DFT results

Q: What does DFT-HSE06 give for a neutral O vacancy in Sc2Ge2O7 in Fd-3m (O-rich)?
A: The defect formation enthalpy ΔHf is 4.5 eV.

Q: What does DFT (LDA) give for a neutral vacant germanium site (next to 2 Ge and 2 Si) in GeSi2 in #69 (60-atom cell, Si-rich) (remark: doubtful: it includes the strain energy of another functional's geometry)?
A: The defect formation enthalpy ΔHf is 3.0 eV.

Task: estimate the DFT (LDA) result for a neutral Ge vacancy in Si4GeSn3 in Amm2 (32-atom cell, from the pure elements) (remark: doubtful: it includes the strain energy of another functional's geometry).
Answer: defect formation enthalpy ΔHf 1.8 eV

Task: estimate the DFT-r2SCAN result for a neutral vacant molybdenum site in Mo2N in #194 (Mo-rich).
Answer: defect formation enthalpy ΔHf 2.4 eV

Task: estimate the vdW-DF2 result for a neutral vacant copper site (site 3 of 4) in RhPd2Cu9 in #123 (48-atom cell, from the pure elements) (remark: doubtful: it includes the strain energy of another functional's geometry).
Answer: defect formation enthalpy ΔHf 0.1 eV

Task: estimate the r2SCAN+rVV10 result for a neutral vacant sulfur site (site 2 of 4) in Mg3Zn3S4Se2 in #8 (36-atom cell, from the pure elements).
Answer: defect formation enthalpy ΔHf 4.6 eV

Q: What does PET-OMat-S (machine-learned potential) give for neutral antisite gallium on the zinc sublattice (next to 4 Mg and 8 Pd) in MgPd4Zn2Ga in #123 (32-atom cell, from the pure elements)?
A: The defect formation enthalpy ΔHf is 0.0 eV.

Task: estimate the HSE06+D3(BJ) result for neutral interstitial hydrogen in TaS2H in #160 (28-atom cell, from the pure elements) (remark: doubtful: it includes the strain energy of another functional's geometry).
Answer: defect formation enthalpy ΔHf 2.1 eV

Task: estimate the r2SCAN+SOC result for a neutral vacant silver site (site 3 of 4) in Ag7Cu2 in #12 (36-atom cell, Cu-rich) (remark: doubtful: it includes the strain energy of another functional's geometry).
Answer: defect formation enthalpy ΔHf 1.0 eV

Q: What does DFT-r2SCAN give for a neutral vacant lanthanum site in CaLa2Cu2O6 in #139 (La-rich)?
A: The defect formation enthalpy ΔHf is 9.5 eV.

Q: What does N12 give for a neutral Ca interstitial in CaIn2TiO6 in R3 (40-atom cell, from the pure elements) (remark: doubtful: it includes the strain energy of another functional's geometry)?
A: The defect formation enthalpy ΔHf is 0.9 eV.

Task: estimate the rev-vdW-DF2 result for neutral hydrogen at an interstitial site in rock-salt ZrN in #225 (32-atom cell, N-rich) (remark: doubtful: it includes the strain energy of another functional's geometry).
Answer: defect formation enthalpy ΔHf 1.4 eV

Q: What does DFT-r2SCAN give for a neutral vacant nitrogen site in Ca3Ga3N5 in #2 (N-rich)?
A: The defect formation enthalpy ΔHf is 2.8 eV.

Q: What does DFT-r2SCAN give for a neutral vacant oxygen site in Ba4Ti11O26 in #1 (site 1a at 0.22 0.81 0.15, O-rich)?
A: The defect formation enthalpy ΔHf is 4.0 eV.

Task: estimate the DFT-HSE06 result for neutral antisite scandium on the gallium sublattice in ScPdGa in #187 (36-atom cell, from the pure elements) (remark: doubtful: it includes the strain energy of another functional's geometry).
Answer: defect formation enthalpy ΔHf 1.3 eV

Task: estimate the DFT-PBEsol result for neutral antisite lithium on the titanium sublattice in LiCu3TiTe4 in #215 (36-atom cell, from the pure elements) (remark: doubtful).
Answer: defect formation enthalpy ΔHf 1.9 eV

Task: estimate the DFT-r2SCAN result for a neutral vacant copper site in AgCuF3 in #2 (site 1e at 0.5 0.5 0, Cu-rich).
Answer: defect formation enthalpy ΔHf 2.6 eV

Task: estimate the DFT-r2SCAN result for a neutral Cd vacancy (site 1 of 2) in CdZn2O3 in Pm (24-atom cell, from the pure elements).
Answer: defect formation enthalpy ΔHf 5.1 eV

Task: estimate the vdW-DF3-opt1 result for a neutral vacant tungsten site (site 1 of 3) in W3ReS2Se6 in #6 (24-atom cell, from the pure elements) (remark: doubtful: it includes the strain energy of another functional's geometry).
Answer: defect formation enthalpy ΔHf 4.8 eV

Q: What does DFT-r2SCAN give for a neutral vacant copper site in 2H delafossite CuGaO2 (Cu-rich)?
A: The defect formation enthalpy ΔHf is 1.0 eV.

Q: What does r2SCAN+U give for a neutral O vacancy in Ba3NiRu2O9 in P63/mmc (site 6h at 0.52 0.03 0.25, O-rich)?
A: The defect formation enthalpy ΔHf is 3.6 eV.

Task: estimate the r2SCAN+D3(BJ) result for a neutral vacant zirconium site (site 1 of 2) in Zr4NbC5 in #166 (30-atom cell, from the pure elements).
Answer: defect formation enthalpy ΔHf 8.6 eV

Task: estimate the SOGGA result for a neutral vacant tungsten site in WPt5 in #155 (24-atom cell, W-rich).
Answer: defect formation enthalpy ΔHf 2.4 eV

Q: What does r2SCAN+U give for a neutral vacant oxygen site in NiVO4 in #12 (site 4i at 0.14 0 1.0, O-rich)?
A: The defect formation enthalpy ΔHf is 0.1 eV.